First-principles data

Q: What does GGA-PBEsol give for Ge2Sb2Te5 (P-1)?
A: The unit-cell volume (Z = 1) is 266.4 Å³.

Task: estimate the PET-OMAD-S+D3(BJ) (machine-learned potential) result for monoclinic S3SeW2 (Cm, No. 8).
Answer: cell volume V 410.2 Å³ and number of formula units Z 4

Task: estimate the rev-vdW-DF2 result for InTeI (P21/c).
Answer: cell volume V 447.4 Å³ and number of formula units Z 4

Task: estimate the GGA-PBE result for BaBiF5 (C2/c).
Answer: volume of the unit cell 462.0 Å³, number of atoms in the cell 28 and volume per atom 16.50 Å³

Task: estimate the r2SCAN meta-GGA result for cubic Ga2NiPdV12 (Fm-3, No. 202).
Answer: unit cell volume (Z = 4) 850.5 Å³ and volume per atom 13.29 Å³

Task: estimate the r2SCAN meta-GGA result for Cu2GeSe3 (Cmc21).
Answer: volume of the unit cell 517.4 Å³ and number of formula units Z 4

Task: estimate the DFT-LDA result for HfNb3C4 (Pm-3m).
Answer: unit cell volume (8 atoms) 88.66 Å³

Task: estimate the r2SCAN+U result for SrV2O5 (Pmmn).
Answer: cell volume (16 atoms) 213.4 Å³ and volume per atom 13.34 Å³

Q: What does PET-OMat-S (machine-learned potential) give for orthorhombic CoPW (Pnma, No. 62)?
A: The unit cell volume (Z = 4) is 146.8 Å³.

Q: What does GGA-PBEsol give for orthorhombic Co2GeSiW (Cmcm, No. 63)?
A: The conventional cell volume is 252.3 Å³ and the number of atoms in the cell is 20.

Q: What does PET-OMat-S (machine-learned potential) give for rhombohedral Al2Mo3Nb3 (R32, No. 155)?
A: The unit cell volume (hexagonal axes, Z = 3) is 396.1 Å³.

Q: What does GGA-PBE give for zircon-type LuO4V?
A: The unit cell volume is 313.8 Å³ and the number of atoms in the cell is 24.

Task: estimate the HISS result for hexagonal Au2Sb3 (P63/mmc, No. 194).
Answer: unit cell volume 248.4 Å³ and number of atoms in the cell 10

Task: estimate the SevenNet-0 (machine-learned potential) result for tetragonal ordered MgHf0.5Ti0.5O3 (I4mm, No. 107).
Answer: volume of the unit cell 272.9 Å³ and number of atoms in the cell 20

Q: What does rVV10 give for orthorhombic ErISe (Pmmn, No. 59) (remark: not the ground state)?
A: The cell volume V (Z = 2) is 207.6 Å³.

Task: estimate the r2SCAN+rVV10 result for monoclinic CoNb3Se8 (P2/m, No. 10).
Answer: volume of the unit cell (Z = 2) 521.0 Å³